* monoclinic CsAgMnF7 (P21/m): r2SCAN+U theoretical density 4.44 g/cm³, energy relative to competing phases -13 meV/atom
* monoclinic PbSn(OH)4 (C2): r2SCAN+rVV10 theoretical density 5.36 g/cm³, energy relative to competing phases 100 meV/atom, E_coh per atom 3.86 eV/atom
* EuH2B2O3 (P21): r²SCAN theoretical density 4.92 g/cm³, energy relative to competing phases 90 meV/atom, E_coh per atom 5.41 eV/atom
* rhombohedral NiMoF6 (R-3): r2SCAN+U theoretical density 4.32 g/cm³, energy relative to competing phases -28 meV/atom